r²SCAN predicts that hexagonal LaRh3Pt2 (P6/mmm, #191) has an unscreened Drude plasma energy of 4.98 eV, a lowest principal unscreened plasma frequency of 4.67 eV, an energy of the lowest plasmon mode of 8.94 eV, a −ε′/ε″ (633 nm) of 0.55, a fraction of incident sunlight absorbed by an opaque specimen of 31 % and a T_lum (film thickness 10 nm) of 21 %. r2SCAN with HSE06 band edges predicts that Cr substituting for Mg in tetragonal Mg2ZnN2 (I4/mmm, #139) (remark: further charges may be stable) has a luminescence band width at 300 K for capture of an electron by the defect with charge +3 of 0.37 eV. r²SCAN gives orthorhombic LaPrNi8Ru2 (C222, #21) a theoretical density of 8.91 g/cc, an energy relative to competing phases of 55 meV atom⁻¹ and a density of states at the Fermi level of 0.85 per eV per atom. r2SCAN + spin-orbit coupling gives conduction-band electrons in rhombohedral Tl2Sr(SeO4)2 (R-3m, #166) a peak τ-scaled power factor σS²/τ at 300 K of 5.4 ×10¹⁰ W/(m K² s), a peak τ-scaled power factor σS²/τ at 600 K of 18 ×10¹⁰ W/(m K² s) and a peak τ-scaled power factor σS²/τ at 900 K of 30 ×10¹⁰ W/(m K² s). BEEF-vdW predicts that trigonal PbZn3Se3Te (P3m1, #156) has a lowest zone-centre optic mode frequency (negative when imaginary) of 12.58 cm⁻¹. r2SCAN+rVV10 gives Ra4SnI4 (C2/m) an EFG tensor eigenvalue Vzz for Sn of 2.21 ×10²¹ V/m² and an EFG asymmetry parameter η at the Sn site of 0.78. r²SCAN predicts that a neutral P vacancy in ZnAlPS (R3m) (P-rich) has an unrelaxed formation energy E_f of 5.21 eV and a net moment change of 1 μB. r²SCAN gives monoclinic V2CrPt8 (C2/m, #12) a shortest V–Pt distance of 2.64 Å and a shortest Cr–Pt distance of 2.73 Å. PBEsol gives orthorhombic Ti2NbCo8Al (Fmmm, #69) ((001) plane strained biaxially by +2%, remaining dimensions unchanged) a theoretical band gap Eg of 0.00 eV. r²SCAN gives ScNb2Al (P4/mmm) (remark: doubtful) a mean magnitude of the group velocity on the Fermi surface of 2.779 10⁵ m/s. r²SCAN predicts that trigonal BaTiO3 (P-3m1, #164) has a C11 of 266 GPa, a C12 of 91.0 GPa, a C13 of 73.7 GPa, a C33 of 325 GPa, a C44 of 57.4 GPa and a C14 of 5.0 GPa. r²SCAN gives Mg2HfIr2Ag (P4/mmm) a net magnetization of 0.00 μB/atom. r²SCAN predicts that monoclinic AlIn2Ga2As5 (Cm, #8) has a harmonic average of the effective mass of holes over crystal directions of 0.121 m_0, a highest zone-center phonon frequency of the computed cell of 352.4 cm⁻¹ and a formation energy referenced to the Imm2 phases of Al3Ga2As5 and In3Ga2As5 of 3.127 meV atom⁻¹. r2SCAN+rVV10 predicts that tetragonal MgBi2 (I4/mmm, #139) has a N(EF) including spin-orbit coupling of 0.50 per eV per atom. r²SCAN predicts that tetragonal Ni2CuIn6 (I4/mcm, #140) has a net magnetization of 0.00 μB/atom. r²SCAN predicts that the InAlAs2 (001)/Ag interface has an areal energy density of the interface of 0.76 J m⁻².